Calculated properties

compound, symmetry, functional, result
RbAu₃Ge, "R3m, rhombohedral", HSE06 hybrid DFT, conventional cell volume (hexagonal axes) 374.8 Å³; number of atoms in the cell 15; volume per atom 24.99 Å³
BaAg4Sb2, P42/mnm, DFT (PBEsol), conventional cell volume 323.0 Å³; number of atoms in the cell 14; volume per atom 23.07 Å³